Calculated properties

orthorhombic V2O5 in No. 59, vanadium-site Re, site fraction 1/8 / PBEsol+DMFT / largest long-lived d-shell local moment in the paramagnetic state 0.866 μB / largest instantaneous d-shell magnetic moment 1.639 μB
ScIr2NiB in No. 123 / PBEsol+DMFT / largest long-lived d-shell local moment in the paramagnetic state 0.078 μB / largest instantaneous d-shell magnetic moment 1.004 μB / quasiparticle mass enhancement factor m*/mb 1.219
Ni3Sb4 in No. 12, at 7.5 GPa / PBEsol+DMFT / largest long-lived d-shell local moment in the paramagnetic state 0.043 μB / largest instantaneous d-shell magnetic moment 0.951 μB / quasiparticle mass enhancement factor m*/mb 1.151
HfZr2CrC4 in No. 2, C2/m site ordering / PBEsol+DMFT / largest long-lived d-shell local moment in the paramagnetic state 1.495 μB / largest instantaneous d-shell magnetic moment 2.343 μB / quasiparticle mass enhancement factor m*/mb 2.820
TiAs2 in No. 181 / PBEsol+DMFT / largest long-lived d-shell local moment in the paramagnetic state 0.071 μB / largest instantaneous d-shell magnetic moment 1.629 μB / quasiparticle mass enhancement factor m*/mb 1.113
Ba2TiMnSe6 in No. 164, +0.75% equibiaxial strain in (0001) / PBEsol+DMFT (remark: not the ground state) / largest long-lived d-shell local moment in the paramagnetic state 3.153 μB / largest instantaneous d-shell magnetic moment 3.389 μB
NiAl2S4 in No. 12 / PBEsol+DMFT / largest long-lived d-shell local moment in the paramagnetic state 1.725 μB / largest instantaneous d-shell magnetic moment 1.813 μB
BaMo2O6 in No. 162 / PBEsol+DMFT / largest long-lived d-shell local moment in the paramagnetic state 0.604 μB / largest instantaneous d-shell magnetic moment 1.659 μB / quasiparticle mass enhancement factor m*/mb 1.719
Mn4CoAl5 in No. 123, +1% equibiaxial strain in (001) / PBEsol+DMFT / largest long-lived d-shell local moment in the paramagnetic state 2.556 μB / largest instantaneous d-shell magnetic moment 2.960 μB
Sr2VO3 in No. 12 / PBEsol+DMFT / largest long-lived d-shell local moment in the paramagnetic state 2.914 μB / largest instantaneous d-shell magnetic moment 2.995 μB
Y2Ru3Li in R-3m / PBEsol+DMFT / largest long-lived d-shell local moment in the paramagnetic state 0.247 μB / largest instantaneous d-shell magnetic moment 1.553 μB / quasiparticle mass enhancement factor m*/mb 1.269
Fe2PdPtTe8 in No. 12, biaxially strained by +2% in the (001) plane, cell otherwise fixed / PBEsol+DMFT / largest long-lived d-shell local moment in the paramagnetic state 0.982 μB / largest instantaneous d-shell magnetic moment 1.851 μB / quasiparticle mass enhancement factor m*/mb 1.791
Co2Nb3Ge4 in C2/m / PBEsol+DMFT / largest long-lived d-shell local moment in the paramagnetic state 0.283 μB / largest instantaneous d-shell magnetic moment 1.768 μB / quasiparticle mass enhancement factor m*/mb 1.374
SrNiPdSi in No. 160 / PBEsol+DMFT / largest long-lived d-shell local moment in the paramagnetic state 0.056 μB / largest instantaneous d-shell magnetic moment 0.935 μB / quasiparticle mass enhancement factor m*/mb 1.117
Ti4MnSe8 in No. 216, (001) surface plane, 10.4 Å thin film / PBEsol+DMFT / largest long-lived d-shell local moment in the paramagnetic state 4.332 μB / largest instantaneous d-shell magnetic moment 4.393 μB
MnAlF5 in No. 63, Mn-site Fe, site fraction 1/6 / PBEsol+DMFT / largest long-lived d-shell local moment in the paramagnetic state 4.924 μB / largest instantaneous d-shell magnetic moment 4.932 μB
Na2TiWN4 in No. 82 / PBEsol+DMFT / largest long-lived d-shell local moment in the paramagnetic state 0.000 μB / largest instantaneous d-shell magnetic moment 1.338 μB
MnCo2Pd in No. 99, at 9 GPa / PBEsol+DMFT / largest long-lived d-shell local moment in the paramagnetic state 3.629 μB / largest instantaneous d-shell magnetic moment 3.773 μB
1T-VS2 in No. 164 / PBEsol+DMFT / largest long-lived d-shell local moment in the paramagnetic state 0.358 μB / largest instantaneous d-shell magnetic moment 1.820 μB / quasiparticle mass enhancement factor m*/mb 1.367
Pd3Pt3CoAl2 in No. 8 / PBEsol+DMFT / largest long-lived d-shell local moment in the paramagnetic state 1.888 μB / largest instantaneous d-shell magnetic moment 1.996 μB
SrCuO6I in No. 163, -2% equibiaxial strain in (0001) / PBEsol+DMFT / largest long-lived d-shell local moment in the paramagnetic state 1.570 μB / largest instantaneous d-shell magnetic moment 1.662 μB
LaCo2Ga in No. 194 / PBEsol+DMFT / largest long-lived d-shell local moment in the paramagnetic state 0.464 μB / largest instantaneous d-shell magnetic moment 1.489 μB / quasiparticle mass enhancement factor m*/mb 1.654
FeO in No. 36, same cell size and shape as CoO / PBEsol+DMFT / largest long-lived d-shell local moment in the paramagnetic state 3.858 μB / largest instantaneous d-shell magnetic moment 3.877 μB
IrCo4Ni in No. 156 / PBEsol+DMFT / largest long-lived d-shell local moment in the paramagnetic state 0.854 μB / largest instantaneous d-shell magnetic moment 1.644 μB / quasiparticle mass enhancement factor m*/mb 2.083